* Sr$_2$Zr$_7$O$_{16}$ (space group No. 148), O self-interstitial ($\mathrm{O_{i}}$), in the growth that favours it most: r²SCAN with HSE06 band edges (remark: further charges may be stable) E$_f$(q = +1, E$_F$ = E$_{VBM}$) 1.72 eV, E$_f$(q = 0, E$_F$ = E$_{VBM}$) 2.37 eV, E$_f$(q = -1, E$_F$ = E$_{VBM}$) 4.32 eV, E$_f$(q = -2, E$_F$ = E$_{VBM}$) 6.25 eV
* delafossite silver indium oxide (space group No. 166), O self-interstitial ($\mathrm{O_{i}}$), in equilibrium with the phases into which the crystal would decompose: r²SCAN with HSE06 band edges (remark: further charges may be stable) E$_f$(q = 0, E$_F$ = E$_{VBM}$) 1.84 eV, E$_f$(q = -1, E$_F$ = E$_{VBM}$) 3.64 eV
* hexagonal lanthanum oxide, O self-interstitial ($\mathrm{O_{i}}$), in the growth that favours it most: r²SCAN with HSE06 band edges E$_f$(q = 0, E$_F$ = E$_{VBM}$) 1.53 eV, E$_f$(q = -1, E$_F$ = E$_{VBM}$) 4.05 eV, E$_f$(q = -2, E$_F$ = E$_{VBM}$) 5.72 eV
* C$_{15}$H$_{10}$CdO$_6$ (space group No. 13), O-site F (FO), site 2e at 0 0.51 0.25, in equilibrium with the phases into which the crystal would decompose: r²SCAN+rVV10 with HSE06 band edges (remark: further charges may be stable) E$_f$(q = +1, E$_F$ = E$_{VBM}$) -0.65 eV
* TbBi$_2$O$_4$Br (space group No. 123), vacant Tb site (VTb), in the growth that favours it most: r²SCAN with HSE06 band edges (remark: further charges may be stable) E$_f$(q = +2, E$_F$ = E$_{VBM}$) 5.23 eV, E$_f$(q = +1, E$_F$ = E$_{VBM}$) 5.56 eV, E$_f$(q = 0, E$_F$ = E$_{VBM}$) 6.30 eV, E$_f$(q = -1, E$_F$ = E$_{VBM}$) 7.17 eV, E$_f$(q = -2, E$_F$ = E$_{VBM}$) 7.38 eV
* La2Pd2O5 (space group P42/m), interstitial Pd, in the growth that favours it most: r²SCAN with HSE06 band edges (remark: further charges may be stable) E$_f$(q = +1, E$_F$ = E$_{VBM}$) 1.82 eV, E$_f$(q = 0, E$_F$ = E$_{VBM}$) 3.58 eV
* Bi3Al5O12 (space group Ia-3d), Al on Bi's site, in the growth that favours it most: r²SCAN with HSE06 band edges (remark: further charges may be stable) E$_f$(q = 0, E$_F$ = E$_{VBM}$) 2.07 eV, E$_f$(q = -1, E$_F$ = E$_{VBM}$) 5.89 eV, E$_f$(q = -2, E$_F$ = E$_{VBM}$) 9.11 eV
* Lu2Ti4O11 (space group C2/c), interstitial Lu, in the growth that favours it most: r²SCAN with HSE06 band edges (remark: further charges may be stable) E$_f$(q = +3, E$_F$ = E$_{VBM}$) -8.60 eV, E$_f$(q = +2, E$_F$ = E$_{VBM}$) -4.92 eV
* YBiO4 (space group P2/c), O vacancy, site 4g at 0.25 0.45 0.98, in equilibrium with the phases into which the crystal would decompose: r²SCAN with HSE06 band edges E$_f$(q = +2, E$_F$ = E$_{VBM}$) -2.18 eV
* Ca$_3$SbBO$_3$ (space group No. 194), O-on-Sb antisite defect (OSb), in the growth that favours it most: r²SCAN with HSE06 band edges E$_f$(q = +1, E$_F$ = E$_{VBM}$) 2.03 eV, E$_f$(q = 0, E$_F$ = E$_{VBM}$) 3.42 eV, E$_f$(q = -1, E$_F$ = E$_{VBM}$) 5.64 eV, E$_f$(q = -2, E$_F$ = E$_{VBM}$) 8.73 eV, E$_f$(q = -3, E$_F$ = E$_{VBM}$) 12.42 eV
* BiSbS3 (space group Pnma), S vacancy, site 4c at 0.32 0.25 0.21, in the growth that favours it most: r²SCAN+rVV10 with HSE06 band edges (remark: further charges may be stable) E$_f$(q = +2, E$_F$ = E$_{VBM}$) -1.00 eV, E$_f$(q = +1, E$_F$ = E$_{VBM}$) 0.32 eV, E$_f$(q = 0, E$_F$ = E$_{VBM}$) 1.17 eV
* MgGa2SiN4 (space group I-42m), Zn on Ga's site, in the growth that favours it most: r²SCAN with HSE06 band edges (remark: further charges may be stable) E$_f$(q = 0, E$_F$ = E$_{VBM}$) 2.43 eV, E$_f$(q = -1, E$_F$ = E$_{VBM}$) 3.38 eV
* Ag$_{25}$Bi$_3$O$_{18}$ (space group No. 147), H in an interstitial position ($\mathrm{H_{i}}$), in equilibrium with the phases into which the crystal would decompose: r²SCAN with HSE06 band edges (remark: further charges may be stable) E$_f$(q = +1, E$_F$ = E$_{VBM}$) -0.44 eV, E$_f$(q = -1, E$_F$ = E$_{VBM}$) 1.53 eV
* shandite Co$_3$InSnS$_2$, S-site N (NS), in the growth that favours it most: r²SCAN with HSE06 band edges E$_f$(q = +1, E$_F$ = E$_{VBM}$) 1.62 eV, E$_f$(q = 0, E$_F$ = E$_{VBM}$) 1.85 eV, E$_f$(q = -1, E$_F$ = E$_{VBM}$) 2.32 eV
* KNdS$_2$ (space group No. 166), H in an interstitial position ($\mathrm{H_{i}}$), in the growth that favours it most: r²SCAN+rVV10 with HSE06 band edges E$_f$(q = +1, E$_F$ = E$_{VBM}$) -0.13 eV, E$_f$(q = -1, E$_F$ = E$_{VBM}$) 3.96 eV
* V2O5 (space group C2/m), V vacancy, in equilibrium with the phases into which the crystal would decompose: r²SCAN+rVV10 with HSE06 band edges (remark: further charges may be stable) E$_f$(q = +1, E$_F$ = E$_{VBM}$) 4.37 eV, E$_f$(q = 0, E$_F$ = E$_{VBM}$) 5.51 eV, E$_f$(q = -1, E$_F$ = E$_{VBM}$) 6.62 eV, E$_f$(q = -2, E$_F$ = E$_{VBM}$) 9.14 eV, E$_f$(q = -3, E$_F$ = E$_{VBM}$) 12.33 eV, E$_f$(q = -4, E$_F$ = E$_{VBM}$) 15.83 eV
* BaSi(PO$_4$)$_2$ (space group No. 12), O-site Cl (ClO), site 4i at 0.32 0 0.88, in the growth that favours it most: r²SCAN with HSE06 band edges E$_f$(q = +1, E$_F$ = E$_{VBM}$) -1.44 eV, E$_f$(q = 0, E$_F$ = E$_{VBM}$) 3.00 eV, E$_f$(q = -1, E$_F$ = E$_{VBM}$) 6.96 eV
* o'-phosphorus pentoxide, H in an interstitial position ($\mathrm{H_{i}}$), in the growth that favours it most: r²SCAN+rVV10 with HSE06 band edges E$_f$(q = +1, E$_F$ = E$_{VBM}$) -2.51 eV, E$_f$(q = -1, E$_F$ = E$_{VBM}$) 6.18 eV
* Al11O15N (space group P1), N on Al's site, site 1a at 0.52 0.24 0.86, in the growth that favours it most: r²SCAN with HSE06 band edges (remark: further charges may be stable) E$_f$(q = -4, E$_F$ = E$_{VBM}$) 24.53 eV
* BaGeSi$_3$O$_9$ (space group No. 188), O self-interstitial ($\mathrm{O_{i}}$), in the growth that favours it most: r²SCAN with HSE06 band edges (remark: further charges may be stable) E$_f$(q = 0, E$_F$ = E$_{VBM}$) 3.56 eV, E$_f$(q = -1, E$_F$ = E$_{VBM}$) 6.08 eV, E$_f$(q = -2, E$_F$ = E$_{VBM}$) 8.87 eV
* BaSb$_2$Se$_4$ (space group No. 14), Se self-interstitial ($\mathrm{Se_{i}}$), in the growth that favours it most: r²SCAN+rVV10 with HSE06 band edges (remark: further charges may be stable) E$_f$(q = 0, E$_F$ = E$_{VBM}$) 0.99 eV, E$_f$(q = -1, E$_F$ = E$_{VBM}$) 2.29 eV, E$_f$(q = -2, E$_F$ = E$_{VBM}$) 3.15 eV
* AgZnPS$_4$ (space group No. 33), vacant S site (VS), site 4a at 0.17 0.95 0.85, in the growth that favours it most: r²SCAN with HSE06 band edges (remark: further charges may be stable) E$_f$(q = +2, E$_F$ = E$_{VBM}$) 0.12 eV, E$_f$(q = +1, E$_F$ = E$_{VBM}$) 0.72 eV, E$_f$(q = 0, E$_F$ = E$_{VBM}$) 1.55 eV
* wurtzite AlN (space group P63mc), interstitial Ni, in the growth that favours it most: r²SCAN with HSE06 band edges E$_f$(q = +3, E$_F$ = E$_{VBM}$) 1.05 eV, E$_f$(q = +2, E$_F$ = E$_{VBM}$) 0.58 eV, E$_f$(q = +1, E$_F$ = E$_{VBM}$) 2.63 eV, E$_f$(q = 0, E$_F$ = E$_{VBM}$) 5.35 eV, E$_f$(q = -1, E$_F$ = E$_{VBM}$) 10.93 eV, E$_f$(q = -2, E$_F$ = E$_{VBM}$) 17.07 eV
* Ba$_2$Nb$_2$O$_7$ (space group No. 36), vacant O site (VO), site 4a at 0 0.3 0.21, in the growth that favours it most: r²SCAN with HSE06 band edges (remark: further charges may be stable) E$_f$(q = +2, E$_F$ = E$_{VBM}$) -5.88 eV, E$_f$(q = +1, E$_F$ = E$_{VBM}$) -2.35 eV
* H-type lanthanum disilicate, La-site Zr (ZrLa), site 2i at 0.24 0.72 0.35, in the growth that favours it most: r²SCAN with HSE06 band edges (remark: further charges may be stable) E$_f$(q = +1, E$_F$ = E$_{VBM}$) -2.79 eV, E$_f$(q = 0, E$_F$ = E$_{VBM}$) 2.06 eV, E$_f$(q = -1, E$_F$ = E$_{VBM}$) 7.95 eV, E$_f$(q = -2, E$_F$ = E$_{VBM}$) 13.74 eV, E$_f$(q = -3, E$_F$ = E$_{VBM}$) 20.10 eV
* AgBiP$_2$S$_6$ (space group No. 2), vacant P site (VP), site 2i at 0.06 0.39 0.93, in the growth that favours it most: r²SCAN+rVV10 with HSE06 band edges (remark: further charges may be stable) E$_f$(q = +1, E$_F$ = E$_{VBM}$) 0.29 eV, E$_f$(q = 0, E$_F$ = E$_{VBM}$) 1.74 eV, E$_f$(q = -1, E$_F$ = E$_{VBM}$) 2.34 eV, E$_f$(q = -2, E$_F$ = E$_{VBM}$) 4.97 eV, E$_f$(q = -3, E$_F$ = E$_{VBM}$) 5.83 eV
* Zn3GaAlSe6 (space group R3), F on Se's site, site 3a at 0 0 0.63, in the growth that favours it most: r²SCAN with HSE06 band edges (remark: further charges may be stable) E$_f$(q = +1, E$_F$ = E$_{VBM}$) 0.53 eV, E$_f$(q = -1, E$_F$ = E$_{VBM}$) 5.32 eV
* ordered GaAs$_{0.75}$P$_{0.25}$ (space group No. 215), vacant As site (VAs), in the growth that favours it most: r²SCAN with HSE06 band edges E$_f$(q = -3, E$_F$ = E$_{VBM}$) 6.78 eV
* c-indium oxide, H in an interstitial position ($\mathrm{H_{i}}$), in the growth that favours it most: r²SCAN with HSE06 band edges E$_f$(q = +1, E$_F$ = E$_{VBM}$) -1.80 eV, E$_f$(q = 0, E$_F$ = E$_{VBM}$) 0.77 eV
* Ba$_2$HfO$_4$ (space group No. 139), vacant Ba site (VBa), in the growth that favours it most: r²SCAN with HSE06 band edges E$_f$(q = +2, E$_F$ = E$_{VBM}$) 4.21 eV, E$_f$(q = -1, E$_F$ = E$_{VBM}$) 4.64 eV, E$_f$(q = -2, E$_F$ = E$_{VBM}$) 5.71 eV
* ScInO$_3$ (space group No. 148), O-site Cl (ClO), in the growth that favours it most: r²SCAN with HSE06 band edges E$_f$(q = -1, E$_F$ = E$_{VBM}$) 8.54 eV
* CuMg2GaSe4 (space group I-42m), Mg vacancy, in the growth that favours it most: r²SCAN with HSE06 band edges (remark: further charges may be stable) E$_f$(q = +2, E$_F$ = E$_{VBM}$) 1.97 eV, E$_f$(q = -1, E$_F$ = E$_{VBM}$) 2.01 eV, E$_f$(q = -2, E$_F$ = E$_{VBM}$) 3.28 eV